Formula, Space group, Functional, Remark, Result
Mn3MgSe3Te, P3m1, DFT-PBEsol, not the ground state, unit cell volume (8 atoms) 211.0 Å³
MnLaSiN, P4/nmm, BEEF-vdW, -, unit cell volume 126.6 Å³; number of atoms in the cell 8
K2PbCl4 (potassium tetrachloroplumbate(II)), C2/m, PET-OMat-S (machine-learned potential), -, unit cell volume (Z = 2) 461.6 Å³; volume per atom 32.97 Å³
AlInPAs, Cm, PET-OMAD-S (machine-learned potential), -, unit cell volume 575.0 Å³; number of atoms in the cell 24
Ca2ZnO3, P-3m1, PBEsol+D3, -, unit cell volume (6 atoms) 71.25 Å³
InZnYCa, F-43m, DFT (r2SCAN), -, unit cell volume 407.2 Å³; number of formula units Z 4
CaCs2H2Cl2, P4/mmm, r²SCAN+D3(BJ), -, unit cell volume (Z = 1) 216.8 Å³
yttrium hypocarbide electride, R-3m, SOGGA, -, unit cell volume (hexagonal axes) 199.6 Å³; number of atoms in the cell 9; volume per atom 22.18 Å³
BeZnTe2, I-42d, DFT (r2SCAN), -, unit cell volume (16 atoms) 406.9 Å³; volume per atom 25.43 Å³
ZrTiN2, Cmmm, DFT-PBEsol, -, unit cell volume 339.1 Å³; number of atoms in the cell 32; volume per atom 10.60 Å³
chalcopyrite zinc silicon diarsenide, I-42d, hybrid DFT (HSE06), -, unit cell volume 346.6 Å³; number of formula units Z 4
CaCdNi4O8, F-43m, PET-OMat-S (machine-learned potential), -, unit cell volume (56 atoms) 656.6 Å³
Hg2MgSeTe2, P3m1, PET-OMAD-S+D3(BJ) (machine-learned potential), -, unit cell volume (6 atoms) 185.3 Å³
PbGe3Si2N8, C2, PET-MAD-S 1.6 (machine-learned potential), -, unit cell volume 323.4 Å³; number of formula units Z 2
SiGe, P-6m2, DFT-PBE, -, unit cell volume (4 atoms) 87.78 Å³; volume per atom 21.95 Å³
Ga2PtIrCa, P4/nmm, DFT (r2SCAN), -, unit cell volume 182.7 Å³; number of atoms in the cell 10
Hg2STe, I-42d, DFT-PBEsol, -, unit cell volume 473.4 Å³; number of formula units Z 4
nantokite (copper monochloride), -, hybrid DFT (HSE06), -, unit cell volume (8 atoms) 161.6 Å³
Fe2NiH, I4mm, DFT (r2SCAN), -, unit cell volume (8 atoms) 72.24 Å³
K2Cu2Br5, Ima2, r²SCAN+rVV10, -, unit cell volume (36 atoms) 1034 Å³
Fe5Si, Cmmm, PET-OMat-S (machine-learned potential), -, unit cell volume (12 atoms) 133.9 Å³; volume per atom 11.16 Å³
Ca2FeIrO6, P21/c, r²SCAN+rVV10, -, unit cell volume (20 atoms) 224.0 Å³
ZrRhGa, P63/mmc, DFT (r2SCAN), -, unit cell volume 98.70 Å³; number of atoms in the cell 6
SnCd2S3, P-3m1, DFT (r2SCAN), -, unit cell volume (Z = 1) 130.1 Å³